Computed values

ScTiIr2 (Cmmm)
functional: PBEsol+DMFT
electronic specific heat coefficient Cel/T: 6.092 mJ/(mol K²)

BaRhSi3 (I4mm)
functional: r²SCAN
energy above hull (E_hull): 73 meV per atom
atomisation energy per atom: 4.84 eV atom⁻¹
density of states at the Fermi energy: 0.35 per eV per atom
Sommerfeld parameter γ from the bare DOS at EF: 4.05 mJ/(mol K²)
crystallographic density Dx: 5.56 g/cm³

magnesium germanium nitride (MgGeN2) (I-42d)
functional: r²SCAN
Cv(50 K): 4.8 J/(mol K)
Cv(100 K): 20.4 J/(mol K)
Cv(200 K): 49.2 J/(mol K)
Cv(298 K): 68.0 J/(mol K)
Cv(600 K): 89.6 J/(mol K)
Cv(1000 K): 95.6 J/(mol K)

molybdenum diarsenide (MoAs2) (C2/m)
functional: r²SCAN
energy above hull (E_hull): 0.0 meV per atom
atomisation energy per atom: 4.06 eV atom⁻¹
density of states at the Fermi energy: 0.32 per eV per atom
Sommerfeld parameter γ from the bare DOS at EF: 2.22 mJ/(mol K²)
crystallographic density Dx: 8.02 g/cm³

InGa2AlSb4 (I-4)
functional: GGA-PBEsol
lowest optical phonon frequency at Γ (imaginary shown as negative): 47.05 cm^-1
orientation-averaged linear thermal expansion coefficient αL(300 K): 5.054 10⁻⁶/K
average Grüneisen parameter at room temperature: 0.580
CP(T = 300 K): 189.76 J/(mol K)
S(298.15 K): 310.32 J/(mol K)

Mg2NiGe2 (C2/m)
functional: r²SCAN
energy above hull (E_hull): 37 meV per atom
atomisation energy per atom: 3.45 eV atom⁻¹
density of states at the Fermi energy: 0.30 per eV per atom
Sommerfeld parameter γ from the bare DOS at EF: 3.55 mJ/(mol K²)
crystallographic density Dx: 5.00 g/cm³

ZrCoBC, (100) slab, about 10 Å thick (on the ordered crystal's own axes)
functional: PBEsol+DMFT
electronic specific heat coefficient Cel/T: 6.892 mJ/(mol K²)

LuSi2NbO8 (I-4m2)
functional: r²SCAN
lowest optical phonon frequency at Γ (imaginary shown as negative): 124.7 cm^-1
orientation-averaged linear thermal expansion coefficient αL(300 K): 2.944 10⁻⁶/K
average Grüneisen parameter at room temperature: 0.759
CP(T = 300 K): 200.3 J/(mol K)
S(298.15 K): 175.4 J/(mol K)

Pt4Al7Sn (P-43m)
functional: r²SCAN
orientation-averaged linear thermal expansion coefficient αL(300 K): 8.442 10⁻⁶/K
average Grüneisen parameter at room temperature: 1.651
CP(T = 300 K): 281.3 J/(mol K)
S(298.15 K): 366.6 J/(mol K)

Ag2PbInCl8 (P2/m)
functional: r²SCAN+rVV10
energy above hull (E_hull): 57 meV per atom
atomisation energy per atom: 2.94 eV atom⁻¹
density of states at the Fermi energy: 0.29 per eV per atom
Sommerfeld parameter γ from the bare DOS at EF: 8.2 mJ/(mol K²)
crystallographic density Dx: 4.37 g/cm³
energy of formation including the spin-orbit interaction: -1.036 eV atom⁻¹

CoGe(BO3)2 (R-3)
functional: r²SCAN+U
Cv(50 K): 9 J/(mol K)
Cv(100 K): 43 J/(mol K)
Cv(200 K): 108 J/(mol K)
Cv(298 K): 149 J/(mol K)
Cv(600 K): 209 J/(mol K)
Cv(1000 K): 232 J/(mol K)

CaMg2SbN (P4/mmm)
functional: r²SCAN
Cv(50 K): 24.5 J/(mol K)
Cv(100 K): 60.0 J/(mol K)
Cv(200 K): 96.5 J/(mol K)
Cv(298 K): 110.0 J/(mol K)
Cv(600 K): 120.5 J/(mol K)
Cv(1000 K): 123.0 J/(mol K)

AgAl with 4 of 10 Ag atoms replaced by Pd and 5 of 10 Al atoms by Zn
functional: r²SCAN
remark: it fails the test of stability
excess volume relative to the pure elements: -0.765 %
enthalpy of formation from the elements: -0.168 eV/atom
formation energy relative to competing phases: 0.24 eV/atom

Ag9In4 with 3/16 of the In sublattice occupied by Ga
functional: r²SCAN
excess volume relative to the pure elements: -5.99 %
enthalpy of formation from the elements: -0.0457 eV/atom
formation energy relative to competing phases: 0.0018 eV/atom

HfTiZr6 (Cmmm)
functional: PBEsol+DMFT
electronic specific heat coefficient Cel/T: 29.840 mJ/(mol K²)

δ-GeS2 (I41/acd)
functional: r²SCAN+rVV10
S_vib(50 K): 10.2 J/(mol K)
S_vib(100 K): 28.8 J/(mol K)
S_vib(200 K): 61.2 J/(mol K)
S_vib(298 K): 85.8 J/(mol K)
S_vib(600 K): 134.4 J/(mol K)
S_vib(1000 K): 171.9 J/(mol K)
measured: GeS2 (orthorhombic, Fdd2): standard entropy = 87.4 J/(mol K) (298 K)

Pd3PtAg3 (R-3)
functional: r²SCAN
energy above hull (E_hull): 35 meV per atom
atomisation energy per atom: 3.84 eV atom⁻¹
density of states at the Fermi energy: 0.69 per eV per atom
Sommerfeld parameter γ from the bare DOS at EF: 11.48 mJ/(mol K²)
crystallographic density Dx: 12.52 g/cm³
energy of formation including the spin-orbit interaction: -0.037 eV atom⁻¹

ZnMoTeO6 (P21212)
functional: r²SCAN+rVV10
S_vib(50 K): 17.1 J/(mol K)
S_vib(100 K): 56.7 J/(mol K)
S_vib(200 K): 135.0 J/(mol K)
S_vib(298 K): 198.0 J/(mol K)
S_vib(600 K): 331.2 J/(mol K)
S_vib(1000 K): 440.1 J/(mol K)

Sc2Ni (P-62m)
functional: r²SCAN
energy above hull (E_hull): 43 meV per atom
atomisation energy per atom: 4.53 eV atom⁻¹
density of states at the Fermi energy: 1.13 per eV per atom
Sommerfeld parameter γ from the bare DOS at EF: 7.95 mJ/(mol K²)
crystallographic density Dx: 4.38 g/cm³
measured: Sc2Ni (fcc, Fd-3m): Sommerfeld coefficient = 14.4 mJ/(mol K²)

ScMn2Si2 (Pbcm)
functional: r²SCAN
energy above hull (E_hull): 50 meV per atom
atomisation energy per atom: 4.49 eV atom⁻¹
density of states at the Fermi energy: 0.48 per eV per atom
Sommerfeld parameter γ from the bare DOS at EF: 5.60 mJ/(mol K²)
crystallographic density Dx: 4.88 g/cm³

Y3Ru2In (P4/mmm)
functional: PBEsol+DMFT
electronic specific heat coefficient Cel/T: 7.998 mJ/(mol K²)

CsYCdTe3 (Cmcm)
functional: r²SCAN+rVV10
S_vib(50 K): 61.2 J/(mol K)
S_vib(100 K): 136.8 J/(mol K)
S_vib(200 K): 231.0 J/(mol K)
S_vib(298 K): 289.2 J/(mol K)
S_vib(600 K): 392.4 J/(mol K)
S_vib(1000 K): 468.6 J/(mol K)

Cd3InAlO6 (R3m)
functional: r²SCAN, harmonic, at constant volume
molar heat capacity at constant volume at 298 K (harmonic, r²SCAN): 219 J/(mol K)

Y3Co4Ge4 (Immm)
functional: r²SCAN
energy above hull (E_hull): 65 meV per atom
atomisation energy per atom: 4.80 eV atom⁻¹
density of states at the Fermi energy: 0.61 per eV per atom
Sommerfeld parameter γ from the bare DOS at EF: 15.8 mJ/(mol K²)
crystallographic density Dx: 6.97 g/cm³

VSnTeS2Se (Cm), on the lattice of NbSnTeS2Se
functional: PBEsol+DMFT
electronic specific heat coefficient Cel/T: 42.810 mJ/(mol K²)

LaAu2InAl (P4/nmm)
functional: r²SCAN
energy above hull (E_hull): 0.0 meV per atom
atomisation energy per atom: 4.14 eV atom⁻¹
density of states at the Fermi energy: 0.58 per eV per atom
Sommerfeld parameter γ from the bare DOS at EF: 6.85 mJ/(mol K²)
crystallographic density Dx: 10.03 g/cm³
energy of formation including the spin-orbit interaction: -0.812 eV atom⁻¹

TiRhAl5 (P4/mmm)
functional: r²SCAN
energy above hull (E_hull): 23 meV per atom
atomisation energy per atom: 4.62 eV atom⁻¹
density of states at the Fermi energy: 0.36 per eV per atom
Sommerfeld parameter γ from the bare DOS at EF: 5.88 mJ/(mol K²)
crystallographic density Dx: 4.24 g/cm³

VPd3Se4 (P-43m), on the lattice of VNi3Se4
functional: PBEsol+DMFT
electronic specific heat coefficient Cel/T: 22.728 mJ/(mol K²)

Sc6ZrNb (Pmm2)
functional: PBEsol+DMFT
electronic specific heat coefficient Cel/T: 27.632 mJ/(mol K²)

Li3Pt2P (I41/amd)
functional: r²SCAN
energy above hull (E_hull): 0.0 meV per atom
atomisation energy per atom: 4.02 eV atom⁻¹
density of states at the Fermi energy: 0.22 per eV per atom
Sommerfeld parameter γ from the bare DOS at EF: 3.12 mJ/(mol K²)
crystallographic density Dx: 9.66 g/cm³
energy of formation including the spin-orbit interaction: -0.751 eV atom⁻¹

AuGa2
functional: r²SCAN
excess volume relative to the pure elements: 1.47 %
enthalpy of formation from the elements: -65.16 kJ/mol
formation energy relative to competing phases: -23.01 kJ/mol
elastic modulus (E): 52.100 GPa
B: 86.5 GPa
modulus of elasticity in shear: 18.6 GPa

Ag14ZnSi (Amm2)
functional: r²SCAN
energy above hull (E_hull): 62 meV per atom
atomisation energy per atom: 2.84 eV atom⁻¹
density of states at the Fermi energy: 0.30 per eV per atom
Sommerfeld parameter γ from the bare DOS at EF: 11.4 mJ/(mol K²)
crystallographic density Dx: 9.83 g/cm³